First-principles data

monoclinic CsHgSbTe3 [P21/c]; DFT-r2SCAN; modulus of rigidity: 9 GPa; Young's modulus of elasticity: 23 GPa
orthorhombic Mg3CrN4 [Pmn21]; DFT-r2SCAN; modulus of rigidity: 59.8 GPa; Young's modulus of elasticity: 156 GPa; Poisson ratio: 0.31; ρ: 3.14 g/cm³; bulk modulus (K): 134 GPa; A^U: 0.13